Simulation summary

* Sc6As2S in C2/m, species: O2: DFT-r2SCAN energy given off on taking up O2 12.86 eV per molecule, mass that the first step takes up as O2 1.8 %